DFT results

interface of La0.5Bi0.5ScO3 with strontium titanate on AgTaO3(001) by a dielectric-dependent hybrid with spin–orbit coupling → hole barrier from the first layer into the second 0.690 eV, calculated first layer's gap 3.762 eV, calculated second layer's gap 3.437 eV
interface of zinc oxide with Mg0.1875Zn0.8125O on GaN(10−10) by HSE06 with spin–orbit coupling (remark: this method failed a lab check: barrier for holes) → hole barrier from the first layer into the second 0.139 eV
interface of Ba0.5Sr0.5ZrO3 with YLuO3 on YLuO3(001) by a dielectric-dependent hybrid with spin–orbit coupling → hole barrier from the first layer into the second -0.958 eV, calculated first layer's gap 5.574 eV, calculated second layer's gap 6.357 eV
interface of PbZr0.25Ti0.75O3 with strontium stannate on SrSnO3(001) by a dielectric-dependent hybrid with spin–orbit coupling → hole barrier from the first layer into the second 1.58 eV, calculated first layer's gap 2.48 eV, calculated second layer's gap 4.28 eV
interface of Hg0.3125Cd0.125Mg0.5625S0.4375Se0.5625 with GaAs0.375Sb0.625 on InP(110) by HSE06 with spin–orbit coupling → hole barrier from the first layer into the second -1.739 eV, calculated first layer's gap 1.986 eV, calculated second layer's gap 0.645 eV
In0.4375Al0.3125Ga0.25P/In0.6875Al0.3125P on GaAs(001) by HSE06 with spin–orbit coupling → hole barrier from the first layer into the second -0.082 eV, calculated first layer's gap 2.147 eV, calculated second layer's gap 2.137 eV
interface of Ba0.5Sr0.5HfO3 with calcium zirconate on PbZr0.25Hf0.75O3(001) by a dielectric-dependent hybrid with spin–orbit coupling → hole barrier from the first layer into the second -0.039 eV, calculated first layer's gap 5.992 eV, calculated second layer's gap 5.968 eV
interface of Cd0.25Zn0.75O with Mg0.375Zn0.625O on ZnO(10−10) by HSE06 with spin–orbit coupling (remark: this method failed a lab check: barrier for holes) → hole barrier from the first layer into the second 0.415 eV